cubic hafnium oxide [Fm-3m] by DFT (PBEsol) → cell volume 128.5 Å³, number of formula units Z 4, volume per atom 10.71 Å³
NbCd [Pmma] by DFT (PBEsol) → cell volume 73.95 Å³, number of formula units Z 2
HgZn3Se4 [Amm2] by DFT (PBEsol) → cell volume 381.9 Å³, number of formula units Z 2, volume per atom 23.87 Å³
MgCoRhO4 [Imma] by DFT (r2SCAN) → cell volume 287.8 Å³, number of formula units Z 4